Simulation summary

## SrCaMgSi2O7 [P21], interstitial H
the study of a defect in DD-RSH-CAM (with r2SCAN+rVV10's lattice and size correction) results
DD-RSH-CAM acceptor ionisation energy of the defect, measured from the valence band edge: 6.10 eV
DD-RSH-CAM depth of the defect's deepest level from the nearer band edge: 2.64 eV
interstitial H donor level below the CBM (DD-RSH-CAM): 2.64 eV
formation energy of interstitial H⁺ with the Fermi level at the valence band maximum (DD-RSH-CAM, H₂ gas reference): -4.09 eV

## Ni₃AuN [Pm3̄m, No. 221]
r2SCAN results
G: 70.9 GPa
modulus of elasticity in tension: 192 GPa
Poisson ratio (ν): 0.36
mass density: 11.7 g/cm3
incompressibility K: 223 GPa
universal anisotropy factor AU: 0.16

## K₂PdS₂ [Cmc2₁, No. 36], neutral interstitial Pd (Pdᵢ), 30-atom simulation cell, with respect to the elemental phases
LDA results
remark: doubtful: it includes the strain energy of another functional's geometry
defect formation enthalpy ΔHf: 0.91 eV

## Na14Li [P42/mnm], ion: Cu, by: interstitial, directions: 1
r2SCAN (on a learned potential's structures, which DFT didn't relax again where its forces were small, with any size correction from that potential's own relaxations) results
copper interstitial migration energy along the most favorable pathway: 0.27 eV